Mo₂O₂Br₇Cl (P1) by r2SCAN+D3(BJ) -> unit cell volume 311.0 Å³, number of atoms in the cell 12
β-germanium(IV) nitride by revTPSS -> volume of the conventional unit cell 177.0 Å³, number of formula units Z 2
LaRuB (P4/nmm) by DFT (PBE) -> unit cell volume (Z = 2) 125.5 Å³, volume per atom 20.92 Å³
B2 CaCd (Pm-3m) by DFT-LDA -> cell volume V 50.72 Å³, number of formula units Z 1
Hf2CoCu3Al2 (P3m1) by DFT (r2SCAN) -> conventional cell volume 117.9 Å³, number of formula units Z 1, volume per atom 14.74 Å³
SnSi₃C₄ (Amm2) by DFT (PBEsol) -> unit cell volume 186.3 Å³, number of formula units Z 2
Co3Ni2Si10 (Immm) by MS2 -> cell volume 378.5 Å³, number of atoms in the cell 30, volume per atom 12.62 Å³
Cd₂Sn₂BiAs₃ (C2) by DFT (PBEsol) -> cell volume (Z = 2) 479.9 Å³
Ti6Mn3Tl2In (Cmmm) by DFT (r2SCAN) -> cell volume (24 atoms) 388.9 Å³, volume per atom 16.20 Å³
LaAuO₃ (Pnma) by hybrid DFT (HSE06) -> unit cell volume 298.0 Å³, number of formula units Z 4, volume per atom 14.90 Å³
Mo₃W₅N₈ (Cm) by DFT (PBE) -> cell volume 327.1 Å³, number of formula units Z 2
RbMgBi (P4/nmm) by DFT-LDA -> volume of the conventional unit cell (6 atoms) 200.1 Å³, volume per atom 33.35 Å³
Cd2HgZnSe4 (I-4) by DFT (r2SCAN) -> unit cell volume (16 atoms) 437.3 Å³, volume per atom 27.33 Å³
MnZn (Pm-3m) by DFT (PBE) -> volume of the unit cell (Z = 1) 26.95 Å³, volume per atom 13.48 Å³
Ni₆BAs₂ (P6̄2m) by MACE-MPA-0 (machine-learned potential) -> unit cell volume (9 atoms) 99.97 Å³, volume per atom 11.11 Å³
CeRh3 (Pm-3m) by HSEsol -> volume of the unit cell (Z = 1) 62.68 Å³